We ran GFN1-xTB (tight binding) on tetragonal PbGeSi4N8 (I-4) and found that its cell volume V is 326.2 Å³, its number of atoms in the cell is 28 and its volume per atom is 11.65 Å³. When monoclinic Hg2CdZnSeS3 (Cm) is calculated with DFT-r2SCAN, the unit cell volume is 398.2 Å³ and the number of formula units Z is 2. We ran DFT-PBEsol on monoclinic RbCdSbBr2Cl4 (C2) and found that its cell volume (18 atoms) is 608.6 Å³ and its volume per atom is 33.81 Å³. When orthorhombic BaVCr2O7 (Pmmn) is calculated with PBE+U, the volume of the unit cell is 341.0 Å³, the number of atoms in the cell is 22 and the volume per atom is 15.50 Å³. When BiHgSe (P-3m1) is calculated with r2SCAN+rVV10, the volume of the unit cell (Z = 2) is 193.9 Å³. We ran r2SCAN+rVV10 on hexagonal tantalum heminitride (P6_3/mmc) and found that its conventional cell volume is 79.83 Å³ and its number of formula units Z is 2. When IrGaO4 (I41md) is calculated with DFT-r2SCAN, the conventional cell volume is 246.5 Å³ and the number of atoms in the cell is 24. When trigonal ditantalum carbide (P3m1) is calculated with DFT-r2SCAN, the unit cell volume is 166.1 Å³ and the number of formula units Z is 4. We ran DFT-PBEsol on cubic FeCoAl2 (Fm-3m) and found that its volume of the conventional unit cell is 181.3 Å³ and its number of formula units Z is 4. We ran DFT-r2SCAN on monoclinic Rh3In2Al (P2/m) and found that its unit cell volume (6 atoms) is 92.70 Å³. We ran DFT-PBEsol on tetragonal LaTi2NiPd (I4mm) and found that its volume of the unit cell is 188.7 Å³ and its number of formula units Z is 2. When cubic strontium tin oxide is calculated with PBEsol+D3(BJ), the volume of the conventional unit cell (5 atoms) is 66.15 Å³.